Calculated properties

[r2SCAN] Ni7Pt5 [C2/m, #12]: abs(m_spin) on Pt (SOC) = 0.28 μ_B, total spin magnetic moment with spin-orbit coupling = 7.19 μB per formula unit
[HSE06 with spin–orbit coupling] ZnInGaO4 [R3m, #160], conduction-band electrons: S at carrier concentration 1e+18 cm⁻³ and T = 900 K = -459 uV/K, S at carrier concentration 1e+19 cm⁻³ and T = 900 K = -265 uV/K, S at carrier concentration 1e+20 cm⁻³ and T = 900 K = -102 uV/K
[PBEsol] Fe3Co2Ga3 [R3m, #160], at 3 gigapascals: a-axis length = 3.978 Å, c-axis lattice parameter = 19.57 Å, ρ = 9.188 g/cm3, mean nearest-neighbour distance = 2.412 Å, average distance from the Ga site to its first coordination shell = 2.516 Å
[r2SCAN] Ni6PtGe [Fm-3m, #225]: largest atom-resolved magnetic moment = 0.62 μ_B, magnetic polarization J = 0.46 T, spin polarization ratio at the Fermi energy (absolute value) = 33 %, FM stabilisation energy against the most favourable competing order = 37 meV per magnetic atom
[r2SCAN] Zr4SiN2 [Cmcm, #63]: zirconium 4d density of states at the Fermi energy per eV per zirconium atom = 0.62, silicon 3p density of states at the Fermi energy per eV per silicon atom = 0.086, nitrogen 2p density of states at the Fermi energy per eV per nitrogen atom = 0.087
[r2SCAN] Ta4Cr2Al3C3 [C2/c, #15]: electron occupation of the 2p subshell per carbon atom = 3.3, centroid of the occupied C 2p PDOS (E_F = 0) = -4.90 eV
[r2SCAN+rVV10] Cu2CrSe4 [I-42m, #121], 600 K: lattice thermal conductivity κ_L of an individual 100 nm crystallite along the a axis = 2.2 W/m-K, grain-interior phonon thermal conductivity parallel to b at 100 nm grain size = 2.2 W/m-K, κ_L along c in a single 100 nm grain = 0.45 W/m-K
[a dielectric-dependent hybrid with spin–orbit coupling] Ba0.5Pb0.5ZrO3/LaScO3 heterojunction, (001) orientation, at the in-plane lattice constant of Ba0.5Pb0.5ZrO3: barrier height for holes going from Ba0.5Pb0.5ZrO3 to LaScO3 = 0.363 eV, calculated E_g(Ba0.5Pb0.5ZrO3) = 4.388 eV, calculated E_g(LaScO3) = 5.953 eV
[r2SCAN+rVV10] ZrTi4Se10 [P-3m1, #164], at 3 gigapascals: electronic DOS in a window of about ±0.4 eV centered on the Fermi energy = 0.294 states/eV per atom
[r2SCAN] Y4PtAsS2 [P2/m, #10]: lightness (L*) = 61, CIELAB a* = -10, CIELAB b* = -2, chroma in the CIE L*a*b* colour space = 10
[r2SCAN] MgMnO3 [Cmcm, #63] (remark: not the ground state): E_form = -2.23 eV/atom
[HSE06] NaYS4 [P4/nbm, #125]: calculated E_g^dir = 2.62 eV, calculated band-gap energy (incl. SOC) = 1.92 eV
[r2SCAN+SOC] Ba4SSe3 [Cmmm, #65], under biaxial strain of -1.2% in the (100) plane: strain-induced change in total energy = 2.530 meV atom⁻¹, half-trace of the in-plane stress tensor (compression negative) = -0.958 GPa
[r2SCAN] NaSc2PaO6 [R3, #146]: m_e* (∥ ab) = 37 m_e, m_e*[001] = 30 m_e
[r2SCAN+U] LiFe2P3O10 [P21/m, #11]: mean atoms-in-molecules (AIM) basin volume for Li = 3.5 Å3, mean atoms-in-molecules (AIM) basin volume for Fe = 9.9 Å3, mean atoms-in-molecules (AIM) basin volume for P = 2.8 Å3, mean atoms-in-molecules (AIM) basin volume for O = 14.6 Å3
[r2SCAN+rVV10] hexagonal MoN(10-10) covered by body-centered tetragonal In(101), coincidence cell 4: work of separation (WoS) = 1.51 J/m^2, shortest interatomic distance across the interface = 2.24 Å, contact potential difference Φ(In) − Φ(MoN) = -0.436 eV